{"formula": "ReO3-type ScF₃(110) covered by tetragonal InGaAs₂(100) [zincblende (110)]", "xc": "r2SCAN+rVV10", "separation work [J m⁻²]": 0.86, "minimum interfacial distance [angstrom]": 1.99, "interfacial dipole [eV]": -1.18}
{"formula": "cubic Si(110) covered by tetragonal PbTiO₃(100)", "xc": "r2SCAN+rVV10", "separation work [J m⁻²]": 1.43, "minimum interfacial distance [angstrom]": 1.64, "interfacial dipole [eV]": -1.18}
{"formula": "cubic RbCl(100) covered by tetragonal TiAl(110)", "xc": "r2SCAN+rVV10", "remark": "this method failed a lab check: work of separation", "separation work [J m⁻²]": 0.303}
{"formula": "tetragonal Ca₄Sb₂O(001) covered by cubic CaO(100)", "xc": "r2SCAN+rVV10", "separation work [J m⁻²]": 0.833, "minimum interfacial distance [angstrom]": 2.36, "interfacial dipole [eV]": -1.60}
{"formula": "chalcopyrite CuInTe₂(001) covered by orthorhombic CaBr₂(010)", "xc": "r2SCAN+rVV10", "separation work [J m⁻²]": 0.45, "minimum interfacial distance [angstrom]": 2.60, "interfacial dipole [eV]": 0.21}
{"formula": "Fm-3m Rb2TeCl6(100) on Pa-3 MgTe2(100)", "xc": "r2SCAN+rVV10", "separation work [J m⁻²]": 0.268, "minimum interfacial distance [angstrom]": 2.57, "interfacial dipole [eV]": -1.64}
{"formula": "cubic SrZrO₃(110) covered by cubic GaSb(110)", "xc": "r2SCAN+rVV10", "separation work [J m⁻²]": 1.29, "minimum interfacial distance [angstrom]": 1.92, "interfacial dipole [eV]": 1.32}
{"formula": "rhombohedral ScBO₃(101̄4) covered by monoclinic Cu₆Sn₅(100)", "xc": "r2SCAN+rVV10", "remark": "this method failed a lab check: work of separation", "separation work [J m⁻²]": 0.65}
{"formula": "P-3m1 CaMg2Bi2(0001) on R-3m Sb2Te3(0001)", "xc": "r2SCAN+rVV10", "separation work [J m⁻²]": 0.43, "minimum interfacial distance [angstrom]": 2.98}
{"formula": "rhombohedral InSe(0001) covered by trigonal BiPO₄(0001)", "xc": "r2SCAN+rVV10", "separation work [J m⁻²]": 0.278, "minimum interfacial distance [angstrom]": 2.99, "interfacial dipole [eV]": 0.373}
{"formula": "tetragonal Ca₄Sb₂O(001) covered by cubic Pd₃Sn(100)", "xc": "r2SCAN+rVV10", "remark": "this method failed a lab check: work of separation", "separation work [J m⁻²]": 1.95}
{"formula": "triclinic Ca₂V₂O₇(100) covered by cubic NbN(100)", "xc": "r2SCAN+rVV10", "remark": "this method failed a lab check: work of separation", "separation work [J m⁻²]": 1.92}
{"formula": "orthorhombic HfSi(210) covered by cubic Ni₃Ge(100)", "xc": "r2SCAN+rVV10", "separation work [J m⁻²]": 4.72, "minimum interfacial distance [angstrom]": 2.26, "Φ(Ni₃Ge) − Φ(HfSi) [eV]": 0.787}
{"formula": "orthorhombic Sb₂S₃(100) covered by cubic GaAs(110)", "xc": "r2SCAN+rVV10", "separation work [J m⁻²]": 0.30, "minimum interfacial distance [angstrom]": 2.54, "interfacial dipole [eV]": 0.81}
{"formula": "hexagonal Nb₂AlC(0001) covered by cubic ScPd₃(111)", "xc": "r2SCAN+rVV10", "separation work [J m⁻²]": 4.41, "minimum interfacial distance [angstrom]": 2.59, "Φ(ScPd₃) − Φ(Nb₂AlC) [eV]": -0.21}
{"formula": "tetragonal MgAs₄(101) covered by B1 LiF(100)", "xc": "r2SCAN+rVV10", "separation work [J m⁻²]": 0.311, "minimum interfacial distance [angstrom]": 1.98, "interfacial dipole [eV]": -1.34}